Calculations on Li₂SiSeS₂ (space group Cmc2₁) with DFT-r2SCAN yield a volume of the conventional unit cell (24 atoms) of 497.3 Å³ and a volume per atom of 20.72 Å³.
With DFT-PBEsol, we obtain for Mn₃InC (space group Pm-3m) a conventional cell volume of 57.51 Å³, a number of atoms in the cell of 5 and a volume per atom of 11.50 Å³.